YMn2Ge2 (I4/mmm)
functional: r2SCAN meta-GGA
bulk modulus B: 86 GPa

Fe2VF6 (P42/mnm)
functional: r2SCAN meta-GGA
highest magnetic moment on any atom: 3.40 Bohr magnetons
magnetization: 0.00 T
magnetic energy difference ΔE = E_other − EFM (lowest-energy other order): -42 meV per magnetic atom

CdMgCl4, sheet, +0.8% biaxial strain in its plane
functional: HSE06 hybrid DFT
calculated energy gap: 5.59 eV

ScZrPS (P4/mmm)
functional: PBEsol with the coupling to phonons
electronic heat capacity coefficient γel: 7.39 mJ/(mol K²)

orthorhombic GeS
functional: r2SCAN meta-GGA
mass density: 3.93 g cm⁻³
E_compound − E_competing phases: 44 meV/atom
cohesive energy of the solid: 3.67 eV/atom
experiment: density 4.24 g/cm³ (orthorhombic), cohesive energy 715 kJ/mol (heats of formation)

SrCaHf2O6 (P4/mmm)
functional: r2SCAN meta-GGA
remark: doubtful
orientationally averaged effective hole mass (harmonic average): 1.306 m0

hawleyite (CdS)
functional: GGA-PBE
calculated lowest direct band-gap energy E_dir: 1.041 eV
experiment: band gap 2.42 eV (sphalerite, 298 K)

otavite (CdCO3) (R-3c)
functional: TASK
calculated energy gap: 4.77 eV

blue gold (AuIn2)
functional: GGA-PBEsol
dimensionless electron–phonon coupling λel-ph: 0.386
electronic mean free path at room temperature: 15.51 nm

NiPd (R-3m), (11-20)-oriented surface, t_film = 8.1 Å
functional: PW91
remark: doubtful: it includes the strain energy of another functional's geometry
E_surf: 1.87 J m⁻²

Bi2Sb2Te3 (R-3m), temperature: 300, doping: 20
functional: r2SCAN meta-GGA
calculated band gap with SOC (negative for band overlap): 0.08 eV

Zr3Ni2 (Cmmm)
functional: r2SCAN meta-GGA
volume per atom: 18.1 Å³/atom

FePd6C (R-3)
functional: r2SCAN meta-GGA
E_form: 0.04 eV/atom

monoclinic LiVO3 (C2/c)
functional: r2SCAN meta-GGA
mass density: 3.03 g cm⁻³
E_compound − E_competing phases: -4 meV/atom
cohesive energy of the solid: 5.48 eV/atom
experiment: density 3.005 g/cm³ (single crystal, Archimedes)

Zr3NiN (Cmcm)
functional: r2SCAN+rVV10
calculated energy gap: 0.00 eV

Cu2InAlS4 (I-4), (001) in-plane biaxial strain of +2%
functional: PBE+D3(BJ)
strain energy Es: 3.352 meV/atom
average in-plane stress (tensile positive): 1.389 GPa

BaPdH2 (P4/mmm)
functional: r2SCAN meta-GGA
E_form: -0.56 eV/atom

D022-TiGa3, (001) in-plane biaxial strain of +0.5%
functional: SevenNet-l3i5 (machine-learned potential)
strain energy Es: 0.477 meV/atom
average in-plane stress (tensile positive): 0.952 GPa

K3NaF4 (Pm-3m)
functional: PET-MAD-S 1.6 (machine-learned potential)
volume per atom: 17.6 Å³/atom

Ba3Mg6Pt2Cu4 (I4/mmm)
functional: r2SCAN meta-GGA
mass density: 5.73 g cm⁻³
cohesive energy of the solid: 3.18 eV/atom
Fermi-level density of states: 0.48 per eV per atom

Rb5AuSn4 (P-1)
functional: r2SCAN meta-GGA
net magnetization: 0.00 μ_B/atom

chalcopyrite CdSnAs2 (I-42d)
functional: PET-OMAD-S (machine-learned potential)
remark: without LO-TO splitting
highest optical phonon frequency at Γ: 222 cm-1

MgHgZnTe3 (P3m1), (11-20)-oriented surface, t_film = 4.5 Å
functional: HSE06@PBE
calculated lowest direct band-gap energy E_dir: 2.791 eV

CaH4CdO4 (P2/m), ultrathin sheet, 1L nanosheet
functional: PBE+D3(BJ)
energy of cleavage: 0.49 J m⁻²